{"formula": "B19 MoIr", "xc": "optB88-vdW", "unit cell volume [Å³]": 60.24, "number of formula units Z": 2}
{"formula": "rhombohedral InAlN₂", "sg": "R3̄m", "xc": "PET-OMat-S (machine-learned potential)", "unit cell volume (hexagonal axes) [Å³]": 128.4, "number of formula units Z": 3, "volume per atom [Å³]": 10.70}
{"formula": "orthorhombic HfTi₂GeO₈", "sg": "Imm2", "xc": "PBEsol", "unit cell volume (24 atoms) [Å³]": 255.9}
{"formula": "trigonal SrPbCu₂As₂", "sg": "P3̄m1", "xc": "PBEsol", "unit cell volume [Å³]": 127.2, "number of atoms in the cell": 6, "volume per atom [Å³]": 21.20}
{"formula": "RbMgScN2", "sg": "P-4m2", "xc": "PBE", "unit cell volume (5 atoms) [Å³]": 102.7, "volume per atom [Å³]": 20.55}
{"formula": "orthorhombic Y₂IrSi", "sg": "Amm2", "xc": "HSE06", "unit cell volume (Z = 2) [Å³]": 175.7, "volume per atom [Å³]": 21.97}
{"formula": "Pd2CuGa", "sg": "P4/mmm", "xc": "PET-OMat-S (machine-learned potential)", "unit cell volume [Å³]": 56.72, "number of atoms in the cell": 4}
{"formula": "tetragonal Cs₆BiSb", "sg": "P4/mmm", "xc": "PBE", "unit cell volume [Å³]": 419.8, "number of formula units Z": 1}
{"formula": "tetragonal GeSiC₂", "sg": "P4̄m2", "xc": "r2SCAN+SOC", "unit cell volume [Å³]": 44.69, "number of atoms in the cell": 4}
{"formula": "Ti4Se3S", "sg": "C2", "xc": "Hartree-Fock", "unit cell volume (16 atoms) [Å³]": 367.9, "volume per atom [Å³]": 22.99}
{"formula": "monoclinic Pb₂SSe", "sg": "C2/m", "xc": "PBEsol", "unit cell volume [Å³]": 432.5, "number of formula units Z": 4}
{"formula": "monoclinic Zr₂TiMoSe₈", "sg": "P2/m", "xc": "PBE+D3(BJ)", "unit cell volume [Å³]": 261.2, "number of formula units Z": 1, "volume per atom [Å³]": 21.76}